When the Mg-Sc-Cu compound Mg2Sc2Cu in No. 139 is calculated with GGA-PBEsol (remark: doubtful: it relaxed to a cell whose proportions differ from the given one's by over 8%), the cell volume V (Z = 2) is 203.0 Å³.
When ordered Mg0.5Zn0.5O in No. 46 is calculated with GGA-PBEsol, the cell volume V is 379.4 Å³, the number of atoms in the cell is 32 and the volume per atom is 11.85 Å³.
We ran r²SCAN on Na4Hf2Ge3O12 in No. 167 and found that its cell volume V (hexagonal axes, 126 atoms) is 1724 Å³.
When the Fe-Ru-Cu-Al compound FeRuCuAl3 in No. 139 is calculated with PET-OMat-S (machine-learned potential), the cell volume V is 309.8 Å³ and the number of formula units Z is 4.